Simulation summary

Calculations on GaYO3 in Imma with HSE06 yield a unit cell volume of 220.7 Å³, a number of atoms in the cell of 20 and a volume per atom of 11.04 Å³.

Calculations on Ir2CoMoTi2Si3 in Amm2 with PBEsol yield a unit cell volume of 245.1 Å³, a number of formula units Z of 2 and a volume per atom of 13.62 Å³.

Calculations on NbTaHf2SiGe in C2/c with HSE06 yield a unit cell volume (24 atoms) of 431.7 Å³.

With r²SCAN, we obtain for AuScO2 in R-3m a unit-cell volume (hexagonal axes, Z = 3) of 166.8 Å³.